First-principles data

compound; space group; system; method; remark; result; lab value
Rb2TeI2Br4; I4/mmm; -; r2SCAN+rVV10; -; "theoretical direct band gap 2.08 eV; theoretical band gap with SOC 1.48 eV"; -
Y4GeO8; Pnma; interstitial H, in the growth that favours it most; r2SCAN with HSE06 band edges; -; energy of defect formation with the Fermi level at the gap centre 1.05 eV; -
Cl6MgSr2; P21/c; -; r2SCAN+rVV10 shifted to the HSE06 gap; -; "n(0) 1.74; ε_∞ 3.02; refractive index at 589 nm 1.76; birefringence Δn at long wavelengths 0.015; birefringence at 589 nm 0.015; Abbe number V_d 48"; -
Ir3PtRh4; R-3m; -; DFT (PBEsol); -; "density of states within about 0.4 eV of the Fermi energy 1.269 states/eV per atom; Hill shear modulus 191.5 GPa; Young's modulus E in the Hill approximation 481.6 GPa; stiffness matrix element C11 615.7 GPa; stiffness matrix element C12 205.6 GPa; stiffness matrix element C13 177.0 GPa"; -
NbVAl2; P4/mmm; -; r2SCAN meta-GGA; -; electronic DOS at the Fermi energy 0.35 per eV per atom; -
CsRb(N3)2; I422; -; r2SCAN meta-GGA; -; "electron effective mass for density of states calculations 1.5 m0; electron effective density of states (Nc) at 300 K 4.6e+19 cm^-3; energy offset of the second conduction band from the first 0.07 eV; hole effective mass m_p* 4.1 m0; m*_DOS,h 5.1 m0; valence band effective density of states N_v at 300 K 2.9e+20 cm^-3"; -
Ca2O7P2; P21/c; -; r2SCAN shifted to the HSE06 gap; -; "n(0) 1.61; ε_∞ 2.61; refractive index at 589 nm 1.63; birefringence Δn at long wavelengths 0.006; birefringence at 589 nm 0.006; Abbe number V_d 77"; refractive index 1.605 (α, single crystal, at 589 nm, greatest principal value)
Cl2O2VZr; Pmm2; -; r2SCAN+U+rVV10; -; θ_CW -38 K; -
Fe2O3Se2Sm2; I4/mmm; -; r2SCAN meta-GGA; -; "11 component of the elastic stiffness tensor in Voigt notation 203 GPa; 12 component of the elastic stiffness tensor in Voigt notation 81.1 GPa; 13 component of the elastic stiffness tensor in Voigt notation 57.5 GPa; 33 component of the elastic stiffness tensor in Voigt notation 96.4 GPa; 44 component of the elastic stiffness tensor in Voigt notation 37.9 GPa; 66 component of the elastic stiffness tensor in Voigt notation 66.5 GPa"; -
InMgZn; F-43m; -; r2SCAN meta-GGA; -; "shortest Mg–Zn bond length 2.76 Å; shortest Zn–In bond length 2.76 Å"; -
F3Mo; R-3c; (01-12) face, outermost layer a half layer of F, subsurface F and Mo, from the bulk band edges; r2SCAN+U; -; surface electron affinity (EA) 2.85 eV; -
GaLa3MgSe7; P63; -; r2SCAN+rVV10; -; ΔE(VB1–VB2) 0.03 eV; -
ordered Ti2Ga0.5Al0.5; C2/m; -; r2SCAN meta-GGA; -; "real part of the relative permittivity at 633 nm 2.6; imaginary relative permittivity (2nk) at 633 nm 23"; -
Mg3Sn2; R-3c; -; r2SCAN meta-GGA; -; bulk modulus K 47 GPa; -
MoN2Y; Pnma; -; r2SCAN meta-GGA; -; magnetic moment per atom 0.00 μ_B/atom; -
AlCu4Si3Y2; P-4m2; -; r2SCAN meta-GGA; -; "reflectivity for light of wavelength 450 nm 51 %; reflectivity for light of wavelength 550 nm 45 %; reflectivity for light of wavelength 633 nm 48 %; reflectivity for light of wavelength 650 nm 48 %"; -
LaYMgAg; F-43m; -; r2SCAN meta-GGA; -; "⟨V_Bader⟩(La) 27.8 Å^3; ⟨V_Bader⟩(Y) 21.7 Å^3; ⟨V_Bader⟩(Mg) 26.1 Å^3; ⟨V_Bader⟩(Ag) 35.4 Å^3"; -
Ni3SiTa2; P63/mmc; (10-12) face; r2SCAN meta-GGA; -; work function φ 4.08 eV; -
L12 FeNi3; -; -; r2SCAN meta-GGA; -; "density 8.87 g/cm³; energy relative to the most stable decomposition products -29 meV per atom; E_coh 4.79 eV/atom; total density of states (TDOS) at E_F 0.61 per eV per atom"; -
Sb3SnTi12; Pmmm; -; r2SCAN meta-GGA; -; "ρλ along the worst axis 20.7 ×10⁻¹⁶ Ω m²; transport spin polarisation 30 %"; -
Ga2GeMgP4; I-42m; -; HSE06 hybrid DFT; -; magnetic moment per atom 0.00 μ_B/atom; -
(NH4)2ReBr6; Fm-3m; -; r2SCAN+rVV10; -; "electric field gradient V_zz at N 0.00 ×10²¹ V/m²; electric field gradient V_zz at H 3.10 ×10²¹ V/m²; (V_xx − V_yy)/V_zz at the H site 0.00; magnitude of C_Q(H) 0.214 MHz; highest ν_NQR(H) 0.161 MHz; electric field gradient V_zz at Br 31.1 ×10²¹ V/m²"; -
Y3Os8B6; Fmmm; 189Os Mössbauer spectrum; r2SCAN meta-GGA; -; average Mössbauer isomer shift with respect to the iridium-189 source -0.31 mm/s; -
Si(CN2)2; Pn-3m; P on Si's site; HSE06 hybrid DFT; The perfect crystal gains by a distortion that a defect or a carrier set off in another calculation, so it is probably unstable at 0 K, and these numbers are for the undistorted form; "E(−/+) - E_VBM 3.48 eV; E_CBM - E(−/+) 2.09 eV"; -